First-principles data

Task: estimate the r2SCAN meta-GGA result for Zr₂Co₃Zn (space group R3̄m).
Answer: C_abs/V of a small sphere in water (400–700 nm) 13 μm²/μm³ and C_abs/V of a small sphere in water (700–1350 nm) 4.1 μm²/μm³